Simulation summary

compound & symmetry & case & functional & result \\
\hline
As2 Ba1 Sr1 & P6̄2m, no. 189 & - & HSE06 & electronic contribution to the dielectric constant 6.98; refractive index (RI) 2.64; Δn 0.511; reflectance R (hν < E_g) 0.203; electronic contribution to the polarizability 21.1 Å³ per formula unit \\
C₁₂H₁₀BiI₃N₂ & P1̄, no. 2 & - & r²SCAN+rVV10 shifted to the HSE06 gap & refractive index (589 nm, 39° from c) 2.10; n (λ = 589 nm, E at 23° to b) 2.23; index of refraction at 589 nm along a principal axis tilted 15° from a 2.44 \\
Sr5Al2F16 & Ccce & - & r2SCAN & m_h* along c 8.9 m₀; m_h* (∥ a) 13 m₀ \\
Nb2 Ta1 Tc3 & P4/mmm, no. 123 & - & r2SCAN & reflectance at 450 nm 57 %; reflectance at 550 nm 63 %; reflectance at 633 nm 66 %; reflectance at 650 nm 66 % \\
Ce1 La2 Rb3 Te6 & C2/m, no. 12 & - & HSE06 & computed minimum direct band gap 2.61 eV \\
C1 Ge3 Pb2 & Cm, no. 8 & at the lattice parameters of Sn₂Ge₃C & HSE12s & computed band gap 0.00 eV \\
O6 Sb1 Sr2 Y1 & R3̄, no. 148 & - & r²SCAN shifted to the HSE06 gap & index of refraction at 589 nm for light polarized perpendicular to the c-axis 1.90; n_c(589 nm) 1.88 \\
Ni7Ge8 & P2/m & - & r2SCAN & elastic constant C11 275 GPa; elastic constant C12 114 GPa; elastic constant C13 94.1 GPa; elastic constant C22 246 GPa; elastic constant C23 101 GPa; elastic constant C33 208 GPa \\